Computed values

Task: estimate the r2SCAN result for In3Cu2RhLa3 (P-62m, #189).
Answer: average interband ε₂ between 800 and 2500 nm 34

Task: estimate the HSE06+SOC result for the In0.0625Ga0.9375As0.75P0.25/Ga0.25Al0.75As heterojunction, pseudomorphic on GaAs(001).
Answer: band offset CBM(second layer) − CBM(first layer) 0.181 eV, band offset VBM(first layer) − VBM(second layer) 0.350 eV, calculated Eg(first layer) 1.430 eV and calculated Eg(second layer) 1.961 eV

Task: estimate the r2SCAN+rVV10 shifted to the HSE06 gap result for C16H6F4N4 (P21/c, #14).
Answer: static refractive index n(0) 1.93, ε_inf 3.72, RI at 589 nm 2.04, optical birefringence (λ → ∞) 0.736, birefringence Δn at 589 nm 0.919 and direct absorption onset at α = 1 μm⁻¹ 3.53 eV

Q: What does r2SCAN+rVV10 give for PaNaSe2S (Cmcm, #63)?
A: The mean Na Bader volume is 10.0 Å³, the mean Pa Bader volume is 19.6 Å³, the mean Se Bader volume is 35.1 Å³ and the mean S Bader volume is 30.8 Å³.